HSE06 run on HfZrSSe3, sheet finished: calculated max. energy gap near EF = 1.415 eV, calculated energy separation between the highest filled and lowest empty states = 1.415 eV
r2SCAN+rVV10 with HSE06 band edges run on AgMg2GaTe4 (space group #121), substitutional Zn impurity at the Ga site, in the growth that favours it most finished: charge-state 0 formation energy (EF at the VB maximum) = 1.10 eV, charge-state -1 formation energy (EF at the VB maximum) = 1.25 eV
r2SCAN with HSE06 band edges run on Sr3WN4 (space group #31), substitutional Li impurity at the Sr site, site 2a at 0 0.14 0 (remark: further charges may be stable) finished: no. of unpaired e⁻ (charge 0) = 1, no. of unpaired e⁻ (charge -1) = 0.00
HSE06 run on CsNa2CuS2 (space group I4mm), neutral S vacancy (site 2 of 2), 30-atom cell finished: calculated max. energy gap near EF = 2.322 eV, calculated energy separation between the highest filled and lowest empty states = 2.322 eV
r2SCAN run on Y3Si/a-HfO2 (remark: a learned potential made the glass) finished: workfunction of the detached gate metal = 3.011 eV
r2SCAN+rVV10 run on Na2Se2 (space group P63/mmc) finished: mean onsite force constant of the sodium atoms = 35 N/m, mean onsite force constant of the selenium atoms = 81 N/m
r2SCAN run on Sr2Au2Al (space group #12) finished: reflectivity (450 nm) = 54 %, reflectivity (550 nm) = 56 %, reflectivity (633 nm) = 64 %, reflectivity (650 nm) = 64 %
r2SCAN run on Ti5AlSb2 (space group I4/mcm) finished: Vzz(Al) = 0.54 ×10²¹ V/m², electric field gradient asymmetry η at the aluminum nucleus = 0.00, Al NQCC (absolute value) = 1.93 MHz, highest zero-field quadrupole resonance frequency of the Al nuclei = 0.579 MHz, Vzz(Sb) = 12.3 ×10²¹ V/m², electric field gradient asymmetry η at the antimony nucleus = 0.84
r2SCAN+SOC run on Fr3CsPt2H4 (space group #38), -1.5% biaxial strain in the (100) plane finished: atomic volume = 26.6 Å³ per atom
r2SCAN+rVV10 with HSE06 band edges run on Ba2P2Se6 (space group P21/c), P vacancy, in the growth that favours it most finished: charge-state +3 formation energy (EF at the VB maximum) = 0.19 eV, charge-state +2 formation energy (EF at the VB maximum) = 0.29 eV, charge-state +1 formation energy (EF at the VB maximum) = -0.08 eV, charge-state 0 formation energy (EF at the VB maximum) = 1.78 eV, charge-state -1 formation energy (EF at the VB maximum) = 3.36 eV
r2SCAN run on Tl2CrPaS4 (space group P2/m) finished: distance between the nearest chromium and sulfur atoms = 2.55 Å, distance between the nearest protactinium and sulfur atoms = 2.70 Å, distance between the nearest thallium and sulfur atoms = 3.18 Å
HSE06 with spin–orbit coupling run on Sn2IF3 (space group #63), holes finished: maximum power factor divided by relaxation time at 300 K with a Seebeck coefficient magnitude of at least 100 μV/K = 3.8 ×10¹⁰ W/(m K² s)
r2SCAN+rVV10 run on Y4TeSe5 (space group #12), at 300 K finished: size of cubic forces relative to harmonic forces in per cent for classical thermal motion = 19, 100 × τ_4ph⁻¹/τ_total⁻¹ for heat-carrying modes = 10, coherence contribution to lattice thermal conductivity in percent = 5
r2SCAN run on NbNi2 (space group Immm) finished: D(E) averaged from about 0.4 eV below to about 0.4 eV above EF = 0.697 states/eV per atom
PBEsol+SOC run on PuB12(001) surface (space group #225), 7.4 Å film finished: E_vac − EF = 5.15 eV
r2SCAN run on Y3Rh4In (space group P4/mmm) finished: shear modulus μ = 43.0 GPa, tensile modulus = 116 GPa, Poisson's ratio = 0.35, theoretical density = 8.70 g/cm³, bulk modulus −V(∂P/∂V) = 127 GPa, elastic anisotropy index Aᵁ = 0.14
r2SCAN+rVV10 run on Cu2C3N3H5I2 (space group P-1), (-111) surface, ending in HI over H, from the bulk band edges finished: surface ionization potential (IP) = 4.92 eV
r2SCAN run on Hf3B3C (space group #63) finished: smallest boron–boron separation d_min = 1.82 Å, distance between the nearest hafnium and carbon atoms = 2.21 Å, distance between the nearest hafnium and boron atoms = 2.47 Å
r2SCAN+rVV10 run on C12H7FeNO3S3 (space group #4) finished: valence-band separation Ev1 − Ev2 = 0.07 eV
PBEsol run on CuHf2As3 (space group #115) (remark: without LO-TO splitting) finished: highest optical phonon frequency at Γ = 223 1/cm
r2SCAN run on Y2SiO4S (space group #57), at 600 K finished: lattice thermal conductivity = 2.2 W m⁻¹ K⁻¹, isotopically pure lattice thermal conductivity = 2.2 W m⁻¹ K⁻¹, κL at 100 nm grain size = 2.0 W m⁻¹ K⁻¹, thermal diffusivity due to phonons = 0.82 mm²/s, ρc_v = 2.69 MJ/(m³ K), heat-capacity-weighted relative anharmonic linewidth (% of phonon frequency) = 3.5
r2SCAN run on SrIr2Zn (space group #166) finished: interband ε2 averaged over 800–2500 nm = 39
r2SCAN run on HfZr9Al2 (space group #123) finished: second-order elastic constant C11 = 132 GPa, second-order elastic constant C12 = 76.1 GPa, second-order elastic constant C13 = 78.1 GPa, second-order elastic constant C33 = 145 GPa, second-order elastic constant C44 = 65.7 GPa, second-order elastic constant C66 = 73.7 GPa
r2SCAN+rVV10 run on IrV2O7 (space group #2) finished: atomic volume = 16.9 Å³ per atom